Simulation summary

Task: estimate the HSE06 hybrid DFT result for Al1 Ca5 Pb4 (space group No. 123).
Answer: volume of the unit cell (Z = 1) 292.5 Å³ and volume per atom 29.25 Å³

Task: estimate the DFT (PBEsol) result for θ-Al2O3 (space group C2/m).
Answer: volume of the unit cell 188.6 Å³, number of atoms in the cell 20 and volume per atom 9.431 Å³

Q: What does DFT (PBE) give for Cu1 Fe1 Pt2 (space group No. 123) (remark: not the ground state)?
A: The volume of the unit cell (4 atoms) is 56.13 Å³.

Q: What does MACE-MPA-0 (machine-learned potential) give for Mg1 O6 Rh2 (space group No. 162)?
A: The volume of the unit cell is 101.6 Å³ and the number of formula units Z is 1.

Task: estimate the r2SCAN meta-GGA result for YOs2Si2 (space group I4/mmm).
Answer: volume of the unit cell 166.9 Å³, number of atoms in the cell 10 and volume per atom 16.69 Å³

Task: estimate the DFT (PBEsol) result for Y2Al3InN6 (space group C2/m).
Answer: volume of the unit cell 263.6 Å³, number of formula units Z 2 and volume per atom 10.98 Å³

Task: estimate the PET-MAD-S 1.6 (machine-learned potential) result for Al2 Ca3 In4 (space group No. 12).
Answer: volume of the unit cell (18 atoms) 457.1 Å³ and volume per atom 25.40 Å³

Task: estimate the r2SCAN meta-GGA result for LuMnPt (space group P-62m).
Answer: volume of the unit cell 173.6 Å³ and number of formula units Z 3